Simulation summary

formula & symmetry & case & theory & remark & result \\
\hline
D024 ZrPd$_3$ & P6$_3$/mmc & dilute Sb dopant & r2SCAN & it replaces Zr & heat of solution at saturation 0.33 eV; change of volume 1.1 Å³ per solute atom \\
AuCu3-type YTl$_3$ & - & dilute Mn dopant & r2SCAN & it replaces Tl & heat of solution at saturation 0.56 eV; change of volume -9.5 Å³ per solute atom; solute moment 4.5 μB \\
ThCr2Si2-type BaRu$_2$As$_2$ & - & dilute Au dopant & r2SCAN & it replaces Ru & heat of solution at saturation 0.93 eV; change of volume 2.5 Å³ per solute atom \\
V$_5$Se$_4$ & C2/m & dilute Al dopant & r2SCAN & it replaces V & heat of solution at saturation 1.89 eV; change of volume 1.4 Å³ per solute atom \\
alpha-WSi$_2$ & - & dilute In dopant & r2SCAN & it replaces Si & heat of solution at saturation 1.94 eV; change of volume 9.0 Å³ per solute atom \\
eta-Ti$_3$Cu$_3$O & - & dilute Si dopant & r2SCAN & it replaces Cu & heat of solution at saturation 0.11 eV; change of volume -0.9 Å³ per solute atom \\
HfRhGa & P-62m & dilute Cu dopant & r2SCAN & it replaces Rh & heat of solution at saturation -0.17 eV; change of volume -1.4 Å³ per solute atom \\
ZrCoGa & P-62m & dilute Sn dopant & r2SCAN & it replaces Ga & heat of solution at saturation 0.25 eV; change of volume 6.9 Å³ per solute atom \\
L12 Cu$_3$Al & - & dilute Pd dopant & r2SCAN & it replaces Cu & heat of solution at saturation 0.44 eV; change of volume 3.8 Å³ per solute atom \\
MnB$_4$ & Pnnm & dilute substitutional lanthanum impurity at the manganese site (LaMn) & r2SCAN & - & heat of solution at saturation 13.85 eV; change of volume 18.5 Å³ per solute atom \\
hexagonal Mn3Sn & P63/mmc & dilute S solute & r2SCAN & it replaces Mn & heat of solution at saturation 1.73 eV; change of volume 6.7 Å³ per solute atom \\
Co$_3$B & Pnma & dilute Sn dopant & r2SCAN & it replaces Co & heat of solution at saturation 1.79 eV; change of volume 8.3 Å³ per solute atom \\
MoN & P6$_3$/mmc & dilute Cr dopant & r2SCAN & it replaces Mo & heat of solution at saturation 0.53 eV; change of volume -1.7 Å³ per solute atom; solute moment 2.4 μB \\